Calculated properties

Mo$_{3}$Pt$_{5}$ (Cmmm) was studied in PBEsol+DMFT, where its Sommerfeld coefficient γ equals 22.752 mJ/(mol K²).

tellurobismuthite (Bi$_{2}$Te$_{3}$) was studied in r2SCAN+rVV10, where its entropy of lattice vibrations at 50 K equals 55.5 J/(mol K), its entropy of lattice vibrations at 100 K equals 122.5 J/(mol K), its entropy of lattice vibrations at 200 K equals 203.0 J/(mol K), its entropy of lattice vibrations at 298 K equals 251.5 J/(mol K), its entropy of lattice vibrations at 600 K equals 338.0 J/(mol K) and its entropy of lattice vibrations at 1000 K equals 401.5 J/(mol K). In experiments on it, the standard entropy is 260.9 J/(mol K) (298 K).

Within r²SCAN, Ni$_{7}$Si$_{3}$ (C2/m) is found to have a convex hull distance ΔE$_{hull}$ of 32 meV per atom, a cohesive energy of 5.12 eV per atom, a Fermi-level density of states of 0.52 per eV per atom, a bare electronic specific heat coefficient γ of 12.4 mJ/(mol K²) and a density of 7.76 g cm⁻³.

Ba3MgSi2 (Ibam) was studied in r²SCAN, where its entropy of lattice vibrations at 50 K equals 44.4 J/(mol K), its entropy of lattice vibrations at 100 K equals 105.6 J/(mol K), its entropy of lattice vibrations at 200 K equals 192.6 J/(mol K), its entropy of lattice vibrations at 298 K equals 248.4 J/(mol K), its entropy of lattice vibrations at 600 K equals 351.0 J/(mol K) and its entropy of lattice vibrations at 1000 K equals 426.6 J/(mol K).

Y$_{6}$Ir$_{5}$ (Immm) was studied in r²SCAN, where its convex hull distance ΔE$_{hull}$ equals 11 meV per atom, its cohesive energy equals 6.34 eV per atom, its Fermi-level density of states equals 0.42 per eV per atom, its bare electronic specific heat coefficient γ equals 10.8 mJ/(mol K²), its density equals 10.48 g cm⁻³ and its ΔH$_{f}$ (incl. SOC) equals -0.826 eV per atom.

Within r²SCAN, Y3Mg3PdPtCu (P-6) is found to have a convex hull distance ΔE$_{hull}$ of 0.0 meV per atom, a cohesive energy of 4.10 eV per atom, a Fermi-level density of states of 0.77 per eV per atom, a bare electronic specific heat coefficient γ of 16.29 mJ/(mol K²), a density of 6.09 g cm⁻³ and a ΔH$_{f}$ (incl. SOC) of -0.637 eV per atom.

Within PBEsol+DMFT at 600 K with a fixed double counting, HfTi2 (P6/mmm) (double counting: fixed, bands: pbesol, kelvin: 600) is found to have a smaller of the magnetic-ion shares of the valence and conduction band edge states in DMFT, taken as 0 when no gap exists or a wide band sets it of 0.00 % and an electronic heat capacity coefficient by DMFT of 7.5 mJ/(mol K²).

Within PBEsol+DMFT, RhZn (Pm-3m) is found to have a Sommerfeld coefficient γ of 2.556 mJ/(mol K²).